HSE06 + SOC gives electron transport in InP₄N₇ (Pmn2₁) a thermopower S with 1e+18 carriers/cm³ at 600 K of -658 μV K⁻¹, a thermopower S with 1e+19 carriers/cm³ at 600 K of -462 μV K⁻¹, a thermopower S with 1e+20 carriers/cm³ at 600 K of -282 μV K⁻¹ and a thermopower S with 1e+21 carriers/cm³ at 600 K of -138 μV K⁻¹.

r²SCAN + SOC predicts that holes in Rb₂AgVS₄ (Fddd) has a thermopower S with 1e+18 carriers/cm³ at 600 K of 722 μV K⁻¹, a thermopower S with 1e+19 carriers/cm³ at 600 K of 524 μV K⁻¹, a thermopower S with 1e+20 carriers/cm³ at 600 K of 328 μV K⁻¹ and a thermopower S with 1e+21 carriers/cm³ at 600 K of 147 μV K⁻¹.

HSE06 + SOC predicts that electron transport in strontium diselenite (P-1) has a thermopower S with 1e+18 carriers/cm³ at 600 K of -701 μV K⁻¹, a thermopower S with 1e+19 carriers/cm³ at 600 K of -503 μV K⁻¹, a thermopower S with 1e+20 carriers/cm³ at 600 K of -305 μV K⁻¹ and a thermopower S with 1e+21 carriers/cm³ at 600 K of -114 μV K⁻¹.

HSE06 + SOC gives holes in YTa₃O₉ (P2₁/m) a thermopower S with 1e+18 carriers/cm³ at 600 K of 804 μV K⁻¹, a thermopower S with 1e+19 carriers/cm³ at 600 K of 605 μV K⁻¹, a thermopower S with 1e+20 carriers/cm³ at 600 K of 407 μV K⁻¹ and a thermopower S with 1e+21 carriers/cm³ at 600 K of 210 μV K⁻¹.

HSE06 + SOC gives holes in Ca₄In₂N (I4₁/amd) a thermopower S with 1e+18 carriers/cm³ at 600 K of 14 μV K⁻¹, a thermopower S with 1e+19 carriers/cm³ at 600 K of 14 μV K⁻¹, a thermopower S with 1e+20 carriers/cm³ at 600 K of 14 μV K⁻¹ and a thermopower S with 1e+21 carriers/cm³ at 600 K of 15 μV K⁻¹.

r²SCAN + SOC predicts that holes in CsSb2F7 (C2/c) has a thermopower S with 1e+18 carriers/cm³ at 600 K of 696 μV K⁻¹, a thermopower S with 1e+19 carriers/cm³ at 600 K of 498 μV K⁻¹, a thermopower S with 1e+20 carriers/cm³ at 600 K of 300 μV K⁻¹ and a thermopower S with 1e+21 carriers/cm³ at 600 K of 107 μV K⁻¹.

r²SCAN + SOC gives holes in Ba₂Ag₂TeSF₂ (P4mm) a thermopower S with 1e+18 carriers/cm³ at 600 K of 595 μV K⁻¹, a thermopower S with 1e+19 carriers/cm³ at 600 K of 397 μV K⁻¹, a thermopower S with 1e+20 carriers/cm³ at 600 K of 207 μV K⁻¹ and a thermopower S with 1e+21 carriers/cm³ at 600 K of 91 μV K⁻¹.

HSE06 + SOC predicts that electron transport in melilite-type Ca₂ZnGe₂O₇ has a thermopower S with 1e+18 carriers/cm³ at 600 K of -472 μV K⁻¹, a thermopower S with 1e+19 carriers/cm³ at 600 K of -277 μV K⁻¹ and a thermopower S with 1e+20 carriers/cm³ at 600 K of -109 μV K⁻¹.

r²SCAN + SOC gives holes in Ba₈As₅F (I-4) (remark: The undoped crystal's own electrons and holes change the coefficient by 10 μV/K or more up to 10¹⁸ per cm³ at 900 K, and the second set's often at heavier doping and lower temperature too. Those values hang on the gap, and on giving electrons and holes the same relaxation time. r2SCAN usually makes a gap too narrow. HSE06 gives these bands a gap of 1.40 eV) a thermopower S with 1e+18 carriers/cm³ at 600 K of 629 μV K⁻¹, a thermopower S with 1e+19 carriers/cm³ at 600 K of 431 μV K⁻¹, a thermopower S with 1e+20 carriers/cm³ at 600 K of 241 μV K⁻¹ and a thermopower S with 1e+21 carriers/cm³ at 600 K of 87 μV K⁻¹.

r²SCAN + SOC predicts that holes in Mg₃Se₂S (Immm) has a thermopower S with 1e+18 carriers/cm³ at 600 K of 666 μV K⁻¹, a thermopower S with 1e+19 carriers/cm³ at 600 K of 469 μV K⁻¹, a thermopower S with 1e+20 carriers/cm³ at 600 K of 277 μV K⁻¹ and a thermopower S with 1e+21 carriers/cm³ at 600 K of 115 μV K⁻¹.

HSE06 + SOC gives holes in AsSe₂ (C2) a thermopower S with 1e+18 carriers/cm³ at 600 K of 611 μV K⁻¹, a thermopower S with 1e+19 carriers/cm³ at 600 K of 413 μV K⁻¹, a thermopower S with 1e+20 carriers/cm³ at 600 K of 221 μV K⁻¹ and a thermopower S with 1e+21 carriers/cm³ at 600 K of 76 μV K⁻¹.

r²SCAN + SOC predicts that electrons in BaP3 (P21/c) has a thermopower S with 1e+18 carriers/cm³ at 600 K of -730 μV K⁻¹, a thermopower S with 1e+19 carriers/cm³ at 600 K of -532 μV K⁻¹, a thermopower S with 1e+20 carriers/cm³ at 600 K of -334 μV K⁻¹ and a thermopower S with 1e+21 carriers/cm³ at 600 K of -145 μV K⁻¹.

HSE06 + SOC predicts that holes in Hg₂CdTeSe₂ (Cmc2₁) has a thermopower S with 1e+18 carriers/cm³ at 600 K of 16 μV K⁻¹, a thermopower S with 1e+19 carriers/cm³ at 600 K of 358 μV K⁻¹, a thermopower S with 1e+20 carriers/cm³ at 600 K of 189 μV K⁻¹ and a thermopower S with 1e+21 carriers/cm³ at 600 K of 63 μV K⁻¹.

r²SCAN + SOC predicts that holes in cesium persulfate (P2₁/c) (remark: The holes are so heavy that they may hop rather than move in bands, which the calculation assumes) has a thermopower S with 1e+18 carriers/cm³ at 600 K of 863 μV K⁻¹, a thermopower S with 1e+19 carriers/cm³ at 600 K of 664 μV K⁻¹, a thermopower S with 1e+20 carriers/cm³ at 600 K of 466 μV K⁻¹ and a thermopower S with 1e+21 carriers/cm³ at 600 K of 269 μV K⁻¹.

r²SCAN + SOC predicts that holes in Y3GaC (Pm-3m) (remark: The undoped crystal's own electrons and holes change the coefficient by 10 μV/K or more up to 10²⁰ per cm³ at 300 K, up to 10²⁰ at 600 K and up to 10²¹ at 900 K, and the second set's often at heavier doping and lower temperature too. Those values, of which some even have their sign reversed, hang on the overlap, and on giving electrons and holes the same relaxation time. r2SCAN can close a real gap. HSE06 gives these bands no gap) has a thermopower S with 1e+18 carriers/cm³ at 600 K of -20 μV K⁻¹, a thermopower S with 1e+19 carriers/cm³ at 600 K of -17 μV K⁻¹, a thermopower S with 1e+20 carriers/cm³ at 600 K of 17 μV K⁻¹ and a thermopower S with 1e+21 carriers/cm³ at 600 K of 97 μV K⁻¹.

HSE06 + SOC gives electron transport in cubic spinel cadmium indate a thermopower S with 1e+18 carriers/cm³ at 600 K of -393 μV K⁻¹, a thermopower S with 1e+19 carriers/cm³ at 600 K of -204 μV K⁻¹ and a thermopower S with 1e+20 carriers/cm³ at 600 K of -66 μV K⁻¹.

HSE06 + SOC gives electron transport in Ba₂Sn (Pnma) a thermopower S with 1e+18 carriers/cm³ at 600 K of -286 μV K⁻¹, a thermopower S with 1e+19 carriers/cm³ at 600 K of -251 μV K⁻¹, a thermopower S with 1e+20 carriers/cm³ at 600 K of -108 μV K⁻¹ and a thermopower S with 1e+21 carriers/cm³ at 600 K of -58 μV K⁻¹.

r²SCAN + SOC predicts that holes in zirconium pyroarsenate (C2/c) has a thermopower S with 1e+18 carriers/cm³ at 600 K of 772 μV K⁻¹, a thermopower S with 1e+19 carriers/cm³ at 600 K of 574 μV K⁻¹, a thermopower S with 1e+20 carriers/cm³ at 600 K of 376 μV K⁻¹ and a thermopower S with 1e+21 carriers/cm³ at 600 K of 184 μV K⁻¹.

HSE06 + SOC gives electron transport in quartz-type boron arsenate (P3₁21) a thermopower S with 1e+18 carriers/cm³ at 600 K of -520 μV K⁻¹, a thermopower S with 1e+19 carriers/cm³ at 600 K of -324 μV K⁻¹ and a thermopower S with 1e+20 carriers/cm³ at 600 K of -145 μV K⁻¹.

HSE06 + SOC predicts that electron transport in matlockite (lead chlorofluoride) has a thermopower S with 1e+18 carriers/cm³ at 600 K of -504 μV K⁻¹, a thermopower S with 1e+19 carriers/cm³ at 600 K of -309 μV K⁻¹, a thermopower S with 1e+20 carriers/cm³ at 600 K of -141 μV K⁻¹ and a thermopower S with 1e+21 carriers/cm³ at 600 K of -100 μV K⁻¹.

HSE06 + SOC gives holes in Ba₂AgScO₄ (P4/mmm) a thermopower S with 1e+18 carriers/cm³ at 600 K of 716 μV K⁻¹, a thermopower S with 1e+19 carriers/cm³ at 600 K of 519 μV K⁻¹, a thermopower S with 1e+20 carriers/cm³ at 600 K of 333 μV K⁻¹ and a thermopower S with 1e+21 carriers/cm³ at 600 K of 186 μV K⁻¹.

r²SCAN + SOC gives electron transport in Sr₂LaBiO₆ (R-3) a thermopower S with 1e+18 carriers/cm³ at 600 K of -642 μV K⁻¹, a thermopower S with 1e+19 carriers/cm³ at 600 K of -444 μV K⁻¹, a thermopower S with 1e+20 carriers/cm³ at 600 K of -252 μV K⁻¹ and a thermopower S with 1e+21 carriers/cm³ at 600 K of -98 μV K⁻¹.

HSE06 + SOC predicts that holes in AgCd2AlTe4 (I-42m) has a thermopower S with 1e+18 carriers/cm³ at 600 K of 578 μV K⁻¹, a thermopower S with 1e+19 carriers/cm³ at 600 K of 382 μV K⁻¹, a thermopower S with 1e+20 carriers/cm³ at 600 K of 198 μV K⁻¹ and a thermopower S with 1e+21 carriers/cm³ at 600 K of 69 μV K⁻¹.

r²SCAN + SOC gives electrons in Cs2UO2Br4 (P21/c) (remark: The undoped crystal's own electrons and holes change the coefficient by 10 μV/K or more up to 10¹⁸ per cm³ at 900 K, and the second set's often at heavier doping and lower temperature too. Those values hang on the gap, and on giving electrons and holes the same relaxation time. r2SCAN usually makes a gap too narrow; The electrons are so heavy that they may hop rather than move in bands, which the calculation assumes) a thermopower S with 1e+18 carriers/cm³ at 600 K of -787 μV K⁻¹, a thermopower S with 1e+19 carriers/cm³ at 600 K of -588 μV K⁻¹, a thermopower S with 1e+20 carriers/cm³ at 600 K of -389 μV K⁻¹ and a thermopower S with 1e+21 carriers/cm³ at 600 K of -186 μV K⁻¹.